When ZrMoSnS₆ (zirconium molybdenum tin sulfide) in No. 8 is calculated with r²SCAN+D3(BJ), the mean bond length between the Mo site and its 6 nearest neighbours is 2.439 angstrom.